Simulation summary

Q: What does DFT-r2SCAN give for hexagonal iron(III) iodate (Fe(IO3)3) (space group P63, hexagonal)?
A: The enthalpy of formation is -0.54 eV atom⁻¹.

Task: estimate the r²SCAN+rVV10 result for monoclinic CaGeTe2 (space group Pm, monoclinic).
Answer: formation energy relative to the convex hull 47 meV per atom, E_coh per atom 3.77 eV atom⁻¹, theoretical density 5.01 g/cc and formation energy E_f calculated with spin–orbit coupling (SOC) -0.943 eV atom⁻¹